DFT results

Crystal, Symmetry, Case, Theory, Remark, Result
ZrRuAl5, No. 123, -, r²SCAN, -, EFG Vzz (Zr) -4.74 ×10²¹ V/m²; asymmetry parameter of the electric field gradient at Zr 0.00; Zr quadrupolar coupling magnitude 20.2 MHz; highest Zr NQR frequency 6.05 MHz; EFG Vzz (Ru) 0.06 ×10²¹ V/m²; asymmetry parameter of the electric field gradient at Ru 0.00
Sr4Nb2O9, P63/m, "O vacancy, site 12i at 0.08 0.35 0.6, in the growth that favours it most", r2SCAN with HSE06 band edges, further charges may be stable, formation energy at the VBM for charge state +2 -5.73 eV; formation energy at the VBM for charge state +1 -2.42 eV; formation energy at the VBM for charge state 0 1.30 eV
triclinic bismuth tantalate, -, -, r²SCAN, -, mean on-site force constant Φii of Bi 178 N/m; mean on-site force constant Φii of Ta 484 N/m; mean on-site force constant Φii of O 198 N/m
monoclinic hafnium oxide, No. 14, S atom occupying an O lattice site adjacent to a Ta atom occupying a Hf lattice site, HSE06, S_O–Ta_Hf(+5) may not be converged; the host may rearrange around S_O–Ta_Hf(+5); a level of S_O–Ta_Hf may be missing, "association energy (S_O^•••• + Ta_Hf^• → (S_O-Ta_Hf)^•••••, energy cost of separating the pair) -0.75 eV"